DFT results

When Br4RaRb2 (I-42d) is calculated with r2SCAN+rVV10, the magnetic moment is 0.00 μ_B/atom.

We ran DFT (PBE) on GaGd3O6 (Cmc21) and found that its magnetic moment is 0.00 μ_B/atom.

We ran r2SCAN meta-GGA on MgO6S2 (P21/c) and found that its magnetic moment is 0.00 μ_B/atom.

When K3NbO2S2 (Fmm2) is calculated with HSEsol, the magnetic moment is 0.00 μ_B/atom.

When FeMo2O7 (C2/c) is calculated with r2SCAN+U, the magnetic moment is 0.00 μ_B/atom.

When F7GaZr (Cmme) is calculated with r2SCAN meta-GGA, the magnetic moment is 0.00 μ_B/atom.

When Ti2Ni3Pt3 (P63/mmc) is calculated with r2SCAN meta-GGA, the magnetic moment is 0.00 μ_B/atom.

We ran r2SCAN meta-GGA on BGaO3 (P6322) and found that its magnetic moment is 0.00 μ_B/atom.

We ran r2SCAN+rVV10 on Br2ClCs (P2/m) and found that its magnetic moment is 0.00 μ_B/atom.

When BeLi2S4Si (P-42m) is calculated with r2SCAN meta-GGA, the magnetic moment is 0.00 μ_B/atom.

When KSn2Se4 (Cm) is calculated with r2SCAN+rVV10, the magnetic moment is 0.00 μ_B/atom.

When Zr2Al4C5 (R-3m) is calculated with r2SCAN meta-GGA, the magnetic moment is 0.00 μ_B/atom.

When CuPZn (F-43m) is calculated with r2SCAN meta-GGA, the magnetic moment is 0.00 μ_B/atom.

We ran r2SCAN meta-GGA on CsSbSe2 (Cc) and found that its magnetic moment is 0.00 μ_B/atom.

We ran r2SCAN meta-GGA on Au2Cl6LiLu (P-1) and found that its magnetic moment is 0.00 μ_B/atom.

We ran r2SCAN meta-GGA on YNi12B6 (R-3m) and found that its magnetic moment is 0.00 μ_B/atom.

When LaB4N5 (P21) is calculated with r2SCAN meta-GGA, the magnetic moment is 0.00 μ_B/atom.

We ran r2SCAN meta-GGA on Cd3TeO6 (R3) and found that its magnetic moment is 0.00 μ_B/atom.

We ran optB86b-vdW on SbScSi2Te6 (R3) and found that its magnetic moment is 0.00 μ_B/atom.

When AsCl2GaH2 (Pmmn) is calculated with r2SCAN+D4, the magnetic moment is 0.00 μ_B/atom.

We ran r2SCAN meta-GGA on S2SnTl (R-3) and found that its magnetic moment is 0.00 μ_B/atom.

When Au4Mg (I4/m) is calculated with r2SCAN meta-GGA, the magnetic moment is 0.00 μ_B/atom.

We ran vdW-DF-cx on 3R-S2Ta and found that its magnetic moment is 0.00 μ_B/atom.

We ran r2SCAN meta-GGA on CeRu2Si2 (I4/mmm) and found that its magnetic moment is 0.19 μ_B/atom.